Computed values

We ran r²SCAN on Ti7N6 (R-3) and found that its net moment is 0.00 μB/formula unit.